Simulation summary

A15 IrNb3 by PBEsol+DMFT -> Sommerfeld coefficient γ 7.968 mJ/(mol K²)
ZrNiSb (Cmcm) by PBEsol+DMFT -> Sommerfeld coefficient γ 5.382 mJ/(mol K²)